We ran r2SCAN+rVV10 on SrAg$_2$NpBr$_8$ (P$\bar{1}$) and found that its energy above hull (E$_{hull}$) is 40 meV per atom, its atomization energy per atom is 3.48 eV atom⁻¹, its density is 5.15 g/cm3 and its E$_{form}$ (SOC) is -1.384 eV atom⁻¹.
We ran r2SCAN on RhBO$_3$ (R$\bar{3}$c) (remark: without LO-TO splitting) and found that its highest Γ-point phonon frequency is 1284 1/cm.